Calculated properties

[rev-vdW-DF2] Mo5Ge3 (space group No. 193): total magnetic moment per atom = 0.00 μ_B/atom
[r2SCAN] ZnInF4 (space group No. 1) (remark: signs depend on the cell's orientation): d31 = -0.8 pC/N, d32 = 1.1 pC/N, d33 = -0.2 pC/N, d34 = 1.1 pC/N, d35 = -2.3 pC/N, d36 = -1.6 pC/N
[r2SCAN] Ba2Pt4CuGe3 (space group No. 115): average net Bader charge per Ba atom = 1.31 e, average net Bader charge per Pt atom = -0.92 e, average net Bader charge per Cu atom = 0.17 e, average net Bader charge per Ge atom = 0.31 e
[PBEsol] Pt5Li (space group No. 123): softest optical mode frequency at q = 0 (negative if unstable) = 46.89 cm-1
[r2SCAN] Mg4P6N12Se (space group I-43m): E above hull = 0.0 meV/atom, cohesion energy = 4.79 eV atom⁻¹, mass per unit volume = 3.04 g/cm³
[r2SCAN+rVV10] trigonal Cs2PtC2(10-10) covered by orthorhombic LaYO3(110): work of separation per unit area = 0.66 J/m2, shortest interfacial contact distance = 2.84 Å, interface dipole Δ = 0.89 eV
[PBEsol] LaZn3Ge (space group No. 107) (remark: without LO-TO splitting): maximum zone-center phonon frequency (no LO-TO splitting) = 226 cm-1
[r2SCAN+rVV10] CsK2AgCl4 (space group No. 63): ΔEf = -1.88 eV atom⁻¹